Computed values

formula	space group	theory	remark	result
CsNaMnBr4	P21/m	r²SCAN+U+rVV10	-	net moment m per formula unit 0.00 μ_B
Co5Ni	No. 123	AM05	-	magnetic moment per formula unit 8.61 μB
Ni2Ir11HgSn12Bi2	No. 166	r2SCAN meta-GGA	-	total spin moment 0.00 μB per formula unit
BiAlO3	No. 148	r²SCAN+rVV10	-	net moment m per formula unit 0.00 μ_B
4H-SnSe2	P63mc	vdW-DF-cx	-	net magnetic moment 0.00 μB per formula unit
Fr2InBr5	No. 123	r²SCAN+rVV10	-	magnetic moment 0.00 μB per formula unit
Sr3Ta2VO9	P-3m1	r²SCAN+U	-	total spin moment 0.00 μB/formula unit
PdNi2	No. 139	GGA-PBE	-	net moment per formula unit 1.67 μB
TiMnFe4	No. 216	MS0	doubtful	magnetic moment per formula unit 10.18 μB
MgMoO	P21/m	r2SCAN meta-GGA	-	net magnetic moment 0.00 μB per formula unit
Y3Ni2Si3	No. 63	GGA-PBE	-	net moment per formula unit 0.00 μB
BaEuO2	R-3m	r2SCAN meta-GGA	the magnetic order is undecided	net moment m per formula unit 6.9 μ_B
NaNi3O6	No. 12	r2SCAN meta-GGA	the magnetic order is undecided	total magnetic moment 0.00 μB/formula unit
Pd2Co3	No. 166	GGA-PBEsol	another spin order may be lower	total moment μ_tot 5.92 μB per formula unit
Th2Ta2O9	No. 20	r2SCAN meta-GGA	-	magnetic moment 0.00 μB/formula unit
MoFeIn	I4mm	GGA-PBEsol	another spin order may be lower	total magnetic moment 1.11 μB/formula unit
Pb4CuSe4I	No. 156	HSEsol	-	net moment m per formula unit 0.00 μ_B
ScBH	No. 166	GGA-PBE	-	net moment m per formula unit 0.00 μ_B
Tl3PO4	No. 173	r2SCAN meta-GGA	-	magnetic moment 0.00 μB per formula unit
Co2MoGa	No. 225	r2SCAN meta-GGA	-	total spin moment 2.99 μB per formula unit
NaCu2ScF8	No. 124	r²SCAN+U	-	magnetic moment 0.00 μB per formula unit
CuAl3As2Se2	No. 115	r2SCAN meta-GGA	-	total spin moment per formula unit 0.00 μB
TiGaSi	No. 63	GGA-PBEsol	-	total spin moment 0.00 μB/formula unit
NiPtSnO6	No. 102	r²SCAN+U	-	net moment 0.00 μB/formula unit
Tc6Sn2Sb3As9	No. 5	r²SCAN+rVV10	-	total spin moment 0.00 μB/formula unit
Ba3PN	No. 194	r²SCAN+rVV10	-	net moment 0.00 μB/formula unit
HfMnSe4	No. 12	GGA-PBEsol	another spin order may be lower	magnetic moment 3.06 μB per formula unit
CoPd3	Pmmn	GGA-PBEsol	another spin order may be lower	magnetic moment 3.12 μB per formula unit
La5Mn4Si4H6	I4/mmm	r2SCAN meta-GGA	-	net magnetic moment 0.00 μB per formula unit
Sc3B4O	R-3m	r2SCAN meta-GGA	-	total spin moment per formula unit 0.00 μB
CdCu3SnSiO8	R3m	vdW-DF2	another spin order may be lower	net moment m per formula unit 3.00 μ_B
ScZr3MoTc7	No. 156	r2SCAN meta-GGA	-	total magnetic moment 0.00 μB/formula unit